PBEsol+DMFT run on MnP-type NiSi in Pnma finished: largest lasting moment of a d shell in the paramagnet = 0.012 μB, largest instantaneous moment of a d shell = 0.972 μB, mass enhancement of the quasiparticles = 1.105
PBEsol+DMFT run on WNi3Zn2 in #123 finished: largest lasting moment of a d shell in the paramagnet = 0.064 μB, largest instantaneous moment of a d shell = 0.994 μB, mass enhancement of the quasiparticles = 1.206